PBEsol+DMFT run on MgNi₅ (Cmmm) finished: electronic specific-heat coefficient γ = 67.14 mJ/(mol K²)
r2SCAN+rVV10 run on BaCuAs (P6₃/mmc) finished: phonon contribution to the entropy (T = 50 K) = 16.5 J/(mol K), phonon contribution to the entropy (T = 100 K) = 48.6 J/(mol K), phonon contribution to the entropy (T = 200 K) = 93.9 J/(mol K), phonon contribution to the entropy (T = 298 K) = 122.4 J/(mol K), phonon contribution to the entropy (T = 600 K) = 173.7 J/(mol K), phonon contribution to the entropy (T = 1000 K) = 211.8 J/(mol K)
r2SCAN run on Ba₉Ga₄ (I4/m) finished: energy above the ground-state hull = 23 meV per atom, cohesive energy = 2.57 eV/atom, DOS(EF) = 1.24 per eV per atom, bare Sommerfeld coefficient = 38.0 mJ/(mol K²), calculated density = 4.66 g/cc
r2SCAN+rVV10 run on SrBi₂O₄ (C2/m) finished: phonon contribution to the entropy (T = 50 K) = 26.6 J/(mol K), phonon contribution to the entropy (T = 100 K) = 71.4 J/(mol K), phonon contribution to the entropy (T = 200 K) = 144.2 J/(mol K), phonon contribution to the entropy (T = 298 K) = 199.5 J/(mol K), phonon contribution to the entropy (T = 600 K) = 310.1 J/(mol K), phonon contribution to the entropy (T = 1000 K) = 396.9 J/(mol K); vs measured: standard entropy 206.1 J/(mol K) (298.15 K, low-temperature heat capacity)
PBEsol+DMFT run on NiIn2 (Fm-3m), +1% biaxial strain in the (001) plane finished: electronic specific-heat coefficient γ = 3.585 mJ/(mol K²)
a learned potential, harmonic, at constant volume, without any electrons' part, on a structure that the potential relaxed and DFT didn't run on Ba₃AsP₂ (P6̄2m) finished: harmonic heat capacity at 298 K by a learned potential = 142.8 J/(mol K)
PBEsol+DMFT run on CaCu3O4 (Cmmm), -1.5% uniaxial strain along [010], other dimensions held finished: electronic specific-heat coefficient γ = 25.192 mJ/(mol K²)
PBEsol+DMFT run on Ta3Mn2Fe (P4/mmm) finished: electronic specific-heat coefficient γ = 13.368 mJ/(mol K²)